{"formula": "ScTi₃Cu₂", "sg": "P4mm, #99", "xc": "r²SCAN", "net moment [μB/atom]": 0.00}
{"formula": "Hf₂NiPdCu₂Al₂", "sg": "P4̄m2, #115", "xc": "r²SCAN", "states at the Fermi level per eV per atom of its element (Hf 5d)": 0.64, "states at the Fermi level per eV per atom of its element (Ni 3d)": 0.44, "states at the Fermi level per eV per atom of its element (Pd 4d)": 0.17, "states at the Fermi level per eV per atom of its element (Cu 3d)": 0.13, "states at the Fermi level per eV per atom of its element (Al 3p)": 0.26}
{"formula": "ScInGa₂", "sg": "P4/mmm, #123", "xc": "r²SCAN", "shear modulus [GPa]": 32.9, "Young's modulus [GPa]": 86.3, "Poisson ratio": 0.31, "density [g/cm³]": 6.57, "hydrostatic bulk modulus [GPa]": 75.7, "universal anisotropy index": 0.24}
{"formula": "NbO2F", "sg": "Cc", "xc": "r²SCAN", "highest polar longitudinal frequency [cm-1]": 1030}
{"formula": "Mn₃RhAs₄", "sg": "P2/m, #10", "xc": "r²SCAN", "states at the Fermi level [per eV per atom]": 0.34}
{"formula": "Zn2TiO4", "sg": "P4322", "case": "N on O's site, site 8d at 0.02 0.26 0.25", "xc": "r2SCAN with HSE06 band edges", "emission width at 300 K (electron capture at charge 0) [eV]": 0.62}
{"formula": "Pb₄Bi₃(112̄2)", "sg": "P6₃/m, #176", "xc": "r2SCAN+rVV10", "remark": "perhaps lowered by a distortion", "surface energy [J/m2]": 0.47}
{"formula": "ZnIn₂SnP₄(1 0 2)", "sg": "I4̄2m, #121", "xc": "r2SCAN+rVV10", "surface energy [J/m2]": 0.91}
{"formula": "CaGaGe", "sg": "P6₃/mmc, #194", "xc": "G0W0@r2SCAN", "lifetime of electrons at 2 eV by G0W0 [fs]": 10.3, "inelastic mean free path of electrons at 2 eV by G0W0 [nm]": 5.5, "inelastic mean free path of electrons at 5 eV by G0W0 [nm]": 0.9, "lifetime of holes at 2 eV by G0W0 [fs]": 9.5, "inelastic mean free path of holes at 2 eV by G0W0 [nm]": 4.42}
{"formula": "potassium lanthanum ferrocyanide", "sg": "P3̄1c, #163", "xc": "r2SCAN shifted to the HSE06 gap", "onset of direct absorption at 1 per μm [eV]": 5.21, "calculated onset above band gap [eV]": 0.05, "onset of direct absorption at 10 per μm [eV]": 5.32, "direct absorption at 589 nm [per μm]": 0.00, "efficiency of an ideal solar cell 0.5 μm thick by direct absorption [%]": 0.0}
{"formula": "Cr2Ge2STe3", "sg": "R3m", "xc": "r²SCAN", "density of states within about 0.2 eV of the Fermi level [states/eV per atom]": 0.279, "spin polarisation near the Fermi level [%]": 98.49, "largest spin moment on one atom [μB]": 3.955}
{"formula": "Ba₀.₅Pb₀.₅Zr₀.₂₅Ti₀.₇₅O₃/Sr₀.₅Ca₀.₅Sn₀.₇₅Ge₀.₂₅O₃ interface, strained to SrTiO₃ (001)", "xc": "a dielectric-dependent hybrid + spin-orbit coupling", "remark": "this method failed a lab check: barrier for electrons", "electron barrier from the first layer into the second [eV]": 0.586}
{"formula": "Sr₂CaTe₃", "sg": "P3̄m1, #164", "case": "hole-type charge carriers", "xc": "r2SCAN + spin-orbit coupling", "Seebeck coefficient at 600 K (doping 1e+18 per cm³) [μV/K]": 550, "Seebeck coefficient at 600 K (doping 1e+19 per cm³) [μV/K]": 354, "Seebeck coefficient at 600 K (doping 1e+20 per cm³) [μV/K]": 169}
{"formula": "CaMg(AsO₄)F", "sg": "C2/c, #15", "xc": "r²SCAN", "mean Bader basin volume (Ca) [Å³]": 12.0, "mean Bader basin volume (Mg) [Å³]": 4.5, "mean Bader basin volume (As) [Å³]": 7.5, "mean Bader basin volume (O) [Å³]": 15.0, "mean Bader basin volume (F) [Å³]": 12.9}
{"formula": "BaMnVF7", "sg": "C2/c", "xc": "r2SCAN+U", "net moment [μB/atom]": 0.70}
{"formula": "La₃RhPd₂In₂Sn", "sg": "Amm2, #38", "xc": "r²SCAN", "wavelength (dip in reflectance) [nm]": 420, "reflectance (dip in reflectance) [%]": 43}
{"formula": "AuHS", "sg": "Aem2, #39", "case": "isolated sheet, 2-layer", "xc": "optB88-vdW", "surface ionization energy [eV]": 4.94}
{"formula": "Ba₂Pt₃Ga₅", "sg": "Ibam, #72", "xc": "r²SCAN", "mean Bader charge (Ba) [e]": 1.26, "mean Bader charge (Pt) [e]": -1.19, "mean Bader charge (Ga) [e]": 0.21}
{"formula": "Li₂HgSnS₂Te₂", "sg": "C2, #5", "xc": "r²SCAN", "remark": "doubtful", "mean electron mass [m_e]": 0.28}
{"formula": "Rb₂HfAs₂S₆", "sg": "P3̄, #147", "xc": "r2SCAN+rVV10", "field gradient Vzz (Rb) [×10²¹ V/m²]": -1.83, "field gradient's asymmetry (Rb)": 0.00, "quadrupole coupling size (Rb) [MHz]": 5.91, "highest NQR line (Rb) [MHz]": 2.95, "field gradient Vzz (Hf) [×10²¹ V/m²]": -2.41, "field gradient's asymmetry (Hf)": 0.00}
{"formula": "CuTcO₄", "sg": "Cmcm, #63", "xc": "r²SCAN", "density [g/cm³]": 4.79, "energy above competing phases [meV/atom]": -24, "cohesive energy [eV/atom]": 4.87}
{"formula": "P21/m NbSe3(001) on P21 HfZrO4(001) [ferroelectric hafnia (100)]", "xc": "r2SCAN+rVV10", "remark": "this method failed a lab check: work of separation", "work of separation [J/m²]": 0.44}
{"formula": "a-ZrO₂–GaRe interface", "xc": "r²SCAN", "remark": "a learned potential made the glass; this method failed a lab check: effective work function on HfO₂", "effective work function [eV]": 3.935}
{"formula": "Co2Pd5Pt4", "sg": "P2/m", "xc": "r²SCAN", "states at the Fermi level per eV per atom of its element (Co 3d)": 1.13, "states at the Fermi level per eV per atom of its element (Pd 4d)": 0.82, "states at the Fermi level per eV per atom of its element (Pt 5d)": 0.73}
{"formula": "Sn₂Sb₂O₅", "sg": "Cmce, #64", "xc": "r2SCAN+rVV10", "volume [Å³/atom]": 18.2}
{"formula": "Hf₂RuGa₂", "sg": "P4/mbm, #127", "xc": "r²SCAN", "mean Bader basin volume (Hf) [Å³]": 14.3, "mean Bader basin volume (Ru) [Å³]": 21.9, "mean Bader basin volume (Ga) [Å³]": 17.2}
{"formula": "Sr₂Mg₃Pd₂", "sg": "C2/m, #12", "xc": "r²SCAN", "shear modulus [GPa]": 20.0, "Young's modulus [GPa]": 51.7, "Poisson ratio": 0.29, "density [g/cm³]": 4.34, "hydrostatic bulk modulus [GPa]": 40.9, "universal anisotropy index": 0.49}
{"formula": "copper magnesium tin selenide", "sg": "Pmn2₁, #31", "xc": "r²SCAN", "electrons per atom (filled shells, Cu 3d)": 9.8, "band centre from the valence band top (filled shells, Cu 3d) [eV]": -1.76, "electrons per atom (filled shells, Sn 5s)": 1.3, "band centre from the valence band top (filled shells, Sn 5s) [eV]": -8.62, "electrons per atom (filled shells, Sn 5p)": 2.0, "electrons per atom (filled shells, Se 4p)": 4.9}
{"formula": "Li6MgTe4", "sg": "P42/nmc", "xc": "r2SCAN+rVV10", "mean electron mass [m_e]": 0.38}
{"formula": "BaRhSeO₆", "sg": "P312, #149", "xc": "PBEsol+DMFT", "largest lasting moment of a d shell in the paramagnet [μB]": 0.776, "largest instantaneous moment of a d shell [μB]": 1.412}
{"formula": "VIr₂Pd", "sg": "Ama2, #40", "xc": "r²SCAN", "shear modulus [GPa]": 138, "Young's modulus [GPa]": 359, "Poisson ratio": 0.30, "density [g/cm³]": 16.2, "hydrostatic bulk modulus [GPa]": 298, "universal anisotropy index": 0.18}
{"formula": "HfZrPtCu", "sg": "Amm2", "xc": "r²SCAN", "nearest neighbours (Pt–Cu) [Å]": 2.71, "nearest neighbours (Zr–Cu) [Å]": 2.76, "nearest neighbours (Hf–Pt) [Å]": 2.77}